Computed values

[PBE+D3(BJ)] MoReS4 (P-6m2): volume of the unit cell = 101.7 Å³, number of atoms in the cell = 6, volume per atom = 16.96 Å³
[HSE06+D3] Ag2CdSnSe2S2 (C2): volume of the unit cell (Z = 2) = 402.6 Å³